Simulation summary

Calculations on monoclinic ordered ScBr1.5Cl0.5 (No. 12) with r2SCAN+rVV10 yield a volume of 25.8 Å³ per atom.
With r2SCAN+rVV10, we obtain for InMoS2 (P63/mmc) an interband ε2 (3 eV) of 13 and an interband ε2 (5 eV) of 10.
With HSE06, we obtain for PbCrF5 (C2/c) a sizes of the largest moments within atomic spheres (Cr) of 2.40 μB.
Calculations on cubic Cu3Li (No. 221) with LDA (remark: doubtful) yield a mean Fermi velocity of 7.538 10⁵ m/s.
Calculations on tetragonal GeMn2Se4 (No. 121) with r2SCAN+rVV10 yield a mean on site force constant (Mn) of 108 N/m, a mean on site force constant (Ge) of 208 N/m and a mean on site force constant (Se) of 122 N/m.
With r2SCAN, we obtain for tetragonal CuGaY2 (No. 123) a colour CIELAB (L*) of 77, a colour CIELAB (a*) of 3, a colour CIELAB (b*) of 2 and a colour CIELAB (C*) of 4.
With LDA, we obtain for monoclinic ClI (No. 14) a lowest optical phonon at the zone centre (negative if imaginary) of 26.51 cm⁻¹.
With r2SCAN+rVV10, we obtain for monoclinic AgKRbSb (No. 11) an electron mass (along b) of 0.21 m_e, an electron mass (at 11° from [10−1]) of 0.71 m_e and an electron mass (at 6° from [101]) of 0.87 m_e.
Calculations on orthorhombic Cu3YZn2 (No. 65) with r2SCAN yield a shear modulus of 48.3 GPa, a Young's modulus of 126 GPa, a Poisson ratio of 0.31, a density of 7.44 g/cm³, a hydrostatic bulk modulus of 110 GPa and a universal anisotropy index of 0.06.
Calculations on tetragonal AgZn2Zr (No. 123) with r2SCAN yield a lowest optical phonon at the zone centre (negative if imaginary) of 112.0 cm⁻¹.
Calculations on tetragonal Co5Hf4Mg (No. 123) with r2SCAN yield a log moment slope with log volume of 1.47 and a hydrostatic bulk modulus of 130 GPa.
With r2SCAN+rVV10 with HSE06 band edges, we obtain for SiGe(110) with a BiOI(001) overlayer a valence offset (film less substrate) of -1.94 eV.
Calculations on Au8In2Ga (Immm) with r2SCAN yield a plasma frequency of 6.69 eV, a rms Fermi velocity of 10.8 ×10⁵ m/s, a resistivity times mean free path of 12.5 ×10⁻¹⁶ Ω m², a lowest plasma frequency of 5.69 eV, a highest plasma frequency of 7.43 eV and a resistivity times mean free path along best axis of 10.2 ×10⁻¹⁶ Ω m².
Calculations on BaIr3Ge2 (P6/mmm) with r2SCAN yield an electrons per atom (filled shells, Ba 5p) of 6.0, a band centre from the Fermi level (filled shells, Ba 5p) of -12.91 eV, an electrons per atom (filled shells, Ir 5d) of 8.2, a band centre from the Fermi level (filled shells, Ir 5d) of -2.68 eV, an electrons per atom (filled shells, Ge 4s) of 1.4 and a band centre from the Fermi level (filled shells, Ge 4s) of -9.78 eV.
With r2SCAN, we obtain for orthorhombic CaCu4La (No. 44) a net magnetic moment of 0.00 μB per atom.
With r2SCAN+rVV10, we obtain for monoclinic CaSb2 (No. 11) a nearest neighbours (Sb–Sb) of 2.92 Å and a nearest neighbours (Ca–Sb) of 3.25 Å.
With r2SCAN, we obtain for the NiGe(212)/Ge(001) interface (remark: an idealized interface; this method failed its lab check) an electron barrier of 0.35 eV and a hole barrier of 0.01 eV.
Calculations on monoclinic Au3Ba3In (No. 12) with r2SCAN yield a nearest neighbours (Au–In) of 2.79 Å, a nearest neighbours (Au–Au) of 3.00 Å and a nearest neighbours (Ba–Au) of 3.37 Å.
With r2SCAN+rVV10, we obtain for Ni(111) on TiC(100), lattice match 2 a work of separation of 3.39 J/m², a shortest distance across of 2.05 Å and a contact potential of 0.353 eV.
Calculations on tetragonal Br4K2O2Os (No. 139) with r2SCAN+rVV10 yield a calculated least direct gap with spin-orbit coupling of 1.94 eV.
With r2SCAN, we obtain for monoclinic Cu2S2SiTe2Zn (No. 5) a bulk over shear modulus of 2.16, a longitudinal sound speed of 4.68 km/s, a transverse sound speed of 2.50 km/s, a mean sound speed of 2.79 km/s, a Debye temperature of 298 K and a minimum lattice thermal conductivity of 0.69 W/(m K).
Calculations on tetragonal BePbSb2 (No. 122) with r2SCAN yield a lowest optical phonon at the zone centre (negative if imaginary) of 44.68 cm⁻¹.
With r2SCAN+rVV10, we obtain for monoclinic AmGeKS4 (No. 4) a hole mass (along b) of 1.8 m_e and a hole mass (along a) of 18 m_e.
With r2SCAN+U+rVV10, we obtain for monoclinic Br5FeKTl (No. 15) a formation energy of -1.02 eV per atom.
Calculations on a vacancy on the selenium sublattice in tetragonal Ag2MgSe4Sn (No. 82) with HSE06 (remark: further charges may be stable) yield a transition level above valence band (+2/0) of 0.29 eV and a transition level below conduction band (+2/0) of 1.02 eV.
Calculations on tetragonal InNi3Zn2 (No. 123) with r2SCAN yield an interband ε2 (0.5 eV) of 33, an interband ε2 (0.75 eV) of 15, an interband ε2 (1 eV) of 15, an interband ε2 (1.25 eV) of 20, an interband ε2 (1.5 eV) of 18 and an interband ε2 (2 eV) of 10.
Calculations on CuAu2Zn (P4/mmm) with MACE-MPA-0 (machine-learned potential) yield a shear modulus (Hill average) of 24.14 GPa, a Young's modulus (Hill average) of 67.99 GPa, an elastic constant C11 of 165.5 GPa, an elastic constant C12 of 83.72 GPa, an elastic constant C13 of 120.8 GPa and an elastic constant C33 of 132.3 GPa.
With HSEsol+SOC, we obtain for CoNiB2 (C2/m) a volume of 7.5 Å³ per atom.
With r2SCAN, we obtain for cubic CTi2 an electrons per atom (filled shells, Ti 3d) of 2.8, a band centre from the Fermi level (filled shells, Ti 3d) of -2.07 eV, an electrons per atom (filled shells, C 2p) of 3.4 and a band centre from the Fermi level (filled shells, C 2p) of -3.58 eV.
Calculations on orthorhombic InSY3 (No. 63) with r2SCAN+rVV10 yield a formation energy of -1.26 eV per atom.
With r2SCAN, we obtain for BaRhGe2 (Cmcm) an elastic constant (C44) of 34.8 GPa, an elastic constant (C55) of 25.0 GPa and an elastic constant (C66) of 37.8 GPa.
With PET-OMat-S (machine-learned potential), we obtain for tetragonal Nb3Si2 (No. 127) a volume of 16.1 Å³ per atom.